First-principles data

DFT (r2SCAN) run on CsPdF3 [Pm-3m] finished: maximum phonon frequency = 431 cm⁻¹, ω_LO,max at Γ = 431 cm⁻¹, average phonon frequency ⟨ω⟩ = 190 cm⁻¹, Debye characteristic temperature from the first moment of the phonon spectrum = 365 K, largest phonon band gap = 44 cm⁻¹, zero-point energy (ZPE) = 35.4 meV atom⁻¹
hybrid DFT (HSE06) run on Ca2B6O11 [P21/c], calcium self-interstitial (Ca(i)) finished: double donor level (+/2+) above E_v = 5.01 eV, double donor level (+/2+) below E_c = 2.51 eV, donor level (0/+) above E_v = 5.58 eV, donor level (0/+) below E_c = 1.95 eV
MACE-MPA-0+D3(BJ) (machine-learned potential) run on Ga2SeS [Pm], freestanding sheet, 1 layer finished: cleavage energy = 0.34 J/m2
DFT (r2SCAN) run on Al3Mg9Ca [C2/m] finished: worst-axis ρ_0λ = 17.9 ×10⁻¹⁶ Ω m²
DFT (r2SCAN) run on Al8Mg3Y [P3m1] finished: mean net atomic charge of Y from Bader analysis = 1.37 e, mean net atomic charge of Mg from Bader analysis = 1.52 e, mean net atomic charge of Al from Bader analysis = -0.74 e
r2SCAN + SOC run on pseudowollastonite-type SrGeO3 [C2/c], holes finished: (S²σ/τ)_max at room temperature = 9.0 ×10¹⁰ W/(m K² s)
r2SCAN + SOC run on Ga3CuAs2Se2 [P-4m2] (remark: The undoped crystal's own electrons and holes change the coefficient by 10 μV/K or more up to 10¹⁹ per cm³ at 600 K and up to 10²⁰ at 900 K, and the second set's often at heavier doping and lower temperature too. Those values, of which some even have their sign reversed, hang on the gap, and on giving electrons and holes the same relaxation time. r2SCAN usually makes a gap too narrow. HSE06 gives these bands a gap of 0.91 eV) finished: intrinsic electrical conductivity in the a direction divided by the relaxation time at room temperature = 0.0077 ×10¹⁸ per Ω m s, intrinsic electrical conductivity in the a direction divided by the relaxation time at 600 K = 0.29 ×10¹⁸ per Ω m s, intrinsic electrical conductivity in the a direction divided by the relaxation time at 900 K = 1.1 ×10¹⁸ per Ω m s, ratio of c-axis electrical conductivity to relaxation time at room temperature without doping = 0.0063 ×10¹⁸ per Ω m s, ratio of c-axis electrical conductivity to relaxation time at 600 K without doping = 0.24 ×10¹⁸ per Ω m s, ratio of c-axis electrical conductivity to relaxation time at 900 K without doping = 0.94 ×10¹⁸ per Ω m s
r2SCAN+D3(BJ) run on ZnSb2Se [R3m] (remark: doubtful: the gap is so narrow that the bands may be inverted) finished: electron band mass = 0.23 m_e
DFT (r2SCAN) run on Pd5IrTi6 [Immm] finished: volume = 15.3 Å³ per atom
r2SCAN shifted to the HSE06 gap run on Ba3Ga2SnO8 [P-3m1] finished: index of refraction at 589 nm for light polarized perpendicular to the c-axis = 1.91, n_c(589 nm) = 1.99
r2SCAN+rVV10 run on tetragonal CaHCl(001)/orthorhombic Ta3N5(110) stack finished: interface separation energy = 0.374 J/m2, shortest nearest-neighbor distance across the interface = 3.03 Å, potential step due to the interface dipole = -0.368 eV
HSE06 + SOC run on HgCd4Se5 [R3m], electrons finished: thermoelectric power at room temperature and a carrier density of 1e+18 cm⁻³ = -189 μV/K, thermoelectric power at room temperature and a carrier density of 1e+19 cm⁻³ = -61 μV/K